When a neutral Ba-site vacancy in Ba2O6PbSc in Fm-3m, No. 225 (periodic cell with 30 atoms) is calculated with r²SCAN, the density of states within about 0.4 eV of the Fermi level is 0.897 states/eV per atom.
When Ba3MgNb2O9(11-20) grown on KNbO3(010) is calculated with r2SCAN+rVV10, the work of separation is 2.61 J/m², the shortest distance across is 1.90 Å and the interface dipole is -0.469 eV.
When Bi2FLa2OS4 in P-4m2, No. 115 is calculated with r²SCAN, the states at the Fermi level per eV per atom of its element (F 2p) is 0.002.
When Zr6Pt7Al16 in Fm-3m is calculated with r²SCAN, the rms displacement along one axis at 298 K (Zr) is 0.073 Å, the rms displacement along one axis at 298 K (Pt) is 0.067 Å and the rms displacement along one axis at 298 K (Al) is 0.072 Å.
We ran r²SCAN on AsBePSn in I212121, No. 24 (calculated at 600 K) and found that its median free path (heat carriers) is 140 nm, its median speed (heat carriers) is 2.7 km/s and its median lifetime (heat carriers) is 48 ps.
We ran r2SCAN+rVV10 on the (2 0 -1) surface plane of Cu5Pt7 in C2/m, No. 12 and found that its surface energy is 2.28 J/m2.
We ran r²SCAN on Cu2Nd4O7 in C2/m, No. 12 and found that its bulk over shear modulus is 2.51, its longitudinal sound speed is 5.23 km/s, its transverse sound speed is 2.67 km/s, its mean sound speed is 2.99 km/s, its Debye temperature is 363 K and its minimum lattice thermal conductivity is 0.98 W/(m K).
We ran r²SCAN on a neutral O-site vacancy in O2Te in Fdd2, No. 43 (oxygen-rich environment) and found that its unrelaxed formation energy is 3.05 eV and its change of net moment is 0.0 μB.
When Y3Sc2Ru2 in C2/m is calculated with r²SCAN, the elastic constant (C46) is 2.4 GPa.
When PdSi(011) grown on Al(100) is calculated with r2SCAN+rVV10, the work of separation is 2.16 J/m², the shortest distance across is 2.40 Å and the contact potential is 0.504 eV.
When GaPS3Se in P1, No. 1 is calculated with r²SCAN, the powder d is 22.4 pm/V, the largest d with pump and harmonic polarised alike is 37.0 pm/V and the Miller ratio is 0.252 pm/V.
When hole-type charge carriers in Cl2Li5N in R-3m, No. 166 is calculated with HSE06+SOC, the Seebeck coefficient at 300 K (doping 1e+18 per cm³) is 628 μV/K, the Seebeck coefficient at 300 K (doping 1e+19 per cm³) is 430 μV/K, the Seebeck coefficient at 300 K (doping 1e+20 per cm³) is 232 μV/K and the Seebeck coefficient at 300 K (doping 1e+21 per cm³) is 56 μV/K.
We ran AM05 on MnAl in Imma (spins ferromagnetic) and found that its calculated band gap is 0.00 eV.
We ran r²SCAN on AsMg2Rh2 in P4/mbm, No. 127 and found that its unscreened plasma energy of free electrons is 4.47 eV, its least unscreened plasma energy over polarisations is 4.02 eV, its lowest plasmon is 13.97 eV, its sunlight absorbed by an opaque piece is 45 %, its daylight through a 10 nm film is 28 % and its width of hyperbolic range is 0.00 eV.
We ran HSE on a C–Ti defect pair (C_{Si}–Ti_{Si}) in β-N4Si3 (remark: some electrons of C_Si–Ti_Si(-4) may be the host's own; C_Si–Ti_Si(-4) may not be converged; C_Si(-4) can rearrange into a lower defect; some electrons of C_Si(-4) may be the host's own; C_Si(-4) may not be converged) and found that its binding energy (positive if they attract) (Fermi level at the conduction band's bottom) is -0.89 eV.
When Au7Rb4Sn2 in R-3m, No. 166 is calculated with r²SCAN, the permittivity at 633 nm (ε1) is 3.2 and the permittivity at 633 nm (ε2) is 8.7.